Calculated properties

BaAuIn2Si (I4mm) was studied in PBEsol, where its unit cell volume (10 atoms) equals 244.2 Å³.
Ti2Pd3 (C2/m) was studied in r2SCAN+rVV10, where its unit cell volume equals 150.7 Å³ and its number of atoms in the cell equals 10.
Within SevenNet-0 (machine-learned potential), Ag3Ga (Pm-3m) is found to have a unit cell volume (4 atoms) of 70.51 Å³ and a volume per atom of 17.63 Å³.
Within MS0, TaS2 (tantalum(IV) sulfide) (P21/c) is found to have a unit cell volume of 243.7 Å³ and a number of atoms in the cell of 12.